Computed values

P3121 GeO2(10-11) on P42/mnm TiO2(100); r2SCAN+rVV10; shortest interatomic distance across the interface: 1.77 Å
Yb(110)/BP(110), coincidence cell 3; r2SCAN+rVV10; shortest interatomic distance across the interface: 2.37 Å; interface dipole potential: -2.57 eV
YB2(11-20)/RbLaO2(10-14); r2SCAN+rVV10; shortest interatomic distance across the interface: 2.23 Å; interface dipole potential: 2.24 eV
Fm-3m Rh(111) on Fm-3m K2PtCl6(111); r2SCAN+rVV10; shortest interatomic distance across the interface: 2.41 Å; interface dipole potential: 0.40 eV